First-principles data

PtNO₂F₆ (Cmmm)
functional: r2SCAN+D3(BJ)
unit-cell volume (20 atoms): 254.4 Å³
volume per atom: 12.72 Å³

CoNiSn4 (R-3m)
functional: LDA
unit-cell volume (hexagonal axes, 18 atoms): 339.3 Å³

PtTe₂ (P3̄m1)
functional: PBE
unit-cell volume (3 atoms): 77.18 Å³
volume per atom: 25.73 Å³

Cu₄BaSe₃ (Cmcm)
functional: r2SCAN
unit-cell volume (32 atoms): 640.8 Å³